Computed values

| crystal | space group | method | result |
|---|---|---|---|
| AlBr4Cu | No. 112 | r2SCAN+rVV10 | unit cell volume 333.6 Å³; number of atoms in the cell 12; volume per atom 27.80 Å³ |
| WMoS4 | P-6m2 | PBE+D3(BJ) | volume of the conventional unit cell (6 atoms) 104.2 Å³ |
| Rb2Re3S6 | C2/c | DFT (r2SCAN) | cell volume V 2026 Å³; number of formula units Z 8 |
| Br6TiTl2 | No. 14 | r2SCAN+rVV10 | conventional cell volume 537.7 Å³; number of formula units Z 2; volume per atom 29.87 Å³ |
| CoGeSn | No. 216 | DFT (PBEsol) | unit cell volume (12 atoms) 202.4 Å³ |
| Ba3Co | No. 65 | DFT (PBEsol) | cell volume V (8 atoms) 346.0 Å³ |
| MnCo4Al5 | P4/m | DFT (r2SCAN) | cell volume 118.9 Å³; number of atoms in the cell 10; volume per atom 11.89 Å³ |
| K2ClF | P4/mmm | DFT-LDA | unit cell volume 95.55 Å³; number of formula units Z 1; volume per atom 23.89 Å³ |